Simulation summary

Task: estimate the DFT-HSE06 result for LaIrGa₃ (I4mm).
Answer: unit-cell volume 200.3 Å³ and number of formula units Z 2